First-principles data

cubic antiperovskite Sr3GeO (space group Pm-3m) by hybrid DFT (HSE06) → unit cell volume (Z = 1) 128.5 Å³
Ti2Ir2Zn (space group P4/mbm) by DFT (PBEsol) → unit cell volume 154.3 Å³, number of formula units Z 2, volume per atom 15.43 Å³
IrAl₅ (space group I4/mcm, #140) by DFT (r2SCAN) → unit cell volume (24 atoms) 398.4 Å³
Ba₂SrIn₂As₂P₂ (space group Cm, #8) by SOGGA → unit cell volume 499.7 Å³, number of formula units Z 2